Simulation summary

When Nb4GaC2As (P-6m2) is calculated with DFT-r2SCAN, the wavelength of the dip in R(λ) is 630 nm and the R_min at the reflectivity dip is 49 %.
We ran DFT-r2SCAN on MnGa4 (Im-3m) and found that its wavelength of the dip in R(λ) is 680 nm and its R_min at the reflectivity dip is 43 %.